Calculated properties

Within r2SCAN, monoclinic Cu2SiS3 (Cc) is found to have a cell volume V of 418.1 Å³ and a number of atoms in the cell of 24.

Within PBE, rhombohedral RuSc (R-3m) is found to have a volume of the conventional unit cell (hexagonal axes, Z = 3) of 99.53 Å³.

rhombohedral Sb2TeSe2 (R3m) was studied in r2SCAN+rVV10, where its volume of the unit cell (hexagonal axes) equals 435.5 Å³ and its number of atoms in the cell equals 15.

L21 Zn2AgAu was studied in MACE-MPA-0 (machine-learned potential), where its cell volume V equals 257.1 Å³ and its number of formula units Z equals 4.

Within HSE03, tetragonal InCuSb (I4mm) is found to have a cell volume V (Z = 2) of 130.1 Å³.

Within r2SCAN, tetragonal Ga2NiZr (I4mm) is found to have a unit-cell volume of 1221 Å³, a number of atoms in the cell of 80 and a volume per atom of 15.26 Å³.

hexagonal SrCa2I6 (P-62m) was studied in HSE06, where its volume of the unit cell equals 329.8 Å³, its number of formula units Z equals 1 and its volume per atom equals 36.64 Å³.

Within rVV10, Nb4Se3S5 (Cm) is found to have a unit cell volume of 505.0 Å³ and a number of atoms in the cell of 24.

rhombohedral TcV2C (R-3m) was studied in r2SCAN, where its unit cell volume (hexagonal axes) equals 137.8 Å³, its number of atoms in the cell equals 12 and its volume per atom equals 11.48 Å³.

Within PET-OMATPES (a learned potential that was trained on r2SCAN), at its own relaxed structure and not DFT's, L12 Pt3Y (Pm-3m) is found to have a volume of the unit cell (Z = 1) of 68.88 Å³.

Within r2SCAN+rVV10, orthorhombic Bi2TlKS4 (Imma) is found to have a cell volume of 848.6 Å³ and a number of atoms in the cell of 32.

monoclinic Mg5Pb5Ag8Li2S20 (C2) was studied in r2SCAN+rVV10, where its volume of the conventional unit cell (80 atoms) equals 1910 Å³ and its volume per atom equals 23.88 Å³.

Within PET-OMat-S+D3(BJ) (machine-learned potential), orthorhombic SnAu2SrS4 (I222) is found to have a unit cell volume of 393.5 Å³ and a number of atoms in the cell of 16.

monoclinic Al4GeO8 (C2/m) was studied in PBE, where its unit cell volume (26 atoms) equals 265.5 Å³.

orthorhombic In2TeP (Imma) was studied in LDA, where its cell volume V (16 atoms) equals 409.5 Å³ and its volume per atom equals 25.60 Å³.

triclinic HgCd5S2Se4 (P1) was studied in PET-OMAD-S (machine-learned potential), where its unit cell volume (Z = 1) equals 324.6 Å³ and its volume per atom equals 27.05 Å³.

zinc-blende SiGe was studied in r2SCAN, where its volume of the conventional unit cell equals 170.4 Å³ and its number of atoms in the cell equals 8.

Within r2SCAN+rVV10, rhombohedral VHf3Te8 (R-3m) is found to have a cell volume V (hexagonal axes, Z = 3) of 1099 Å³.

Within MACE-MPA-0 (machine-learned potential), orthorhombic Si7C (Amm2) is found to have a unit cell volume of 283.3 Å³ and a number of formula units Z of 2.

tetragonal AgKTe2 (P4/nmm) was studied in r2SCAN, where its volume of the unit cell equals 252.9 Å³ and its number of atoms in the cell equals 8.

Within r2SCAN+D3(BJ), monoclinic C8H6S2 (P2_1/c) is found to have a volume of the conventional unit cell of 365.9 Å³ and a number of formula units Z of 2.

AgCuSn2 (P4/mmm) was studied in r2SCAN, where its unit cell volume equals 80.37 Å³ and its number of formula units Z equals 1.

triclinic Ta14S29 (P1) was studied in r2SCAN+rVV10, where its unit cell volume (Z = 1) equals 863.4 Å³ and its volume per atom equals 20.08 Å³.

monoclinic FeCsSe2 (C2/c) was studied in r2SCAN, where its conventional cell volume equals 532.3 Å³ and its number of formula units Z equals 4.